compound	space group	method	average Se-site bond length (3 nearest neighbors) [angstrom]
GaNbSe4	P2/m	PBE+D3(BJ)	2.598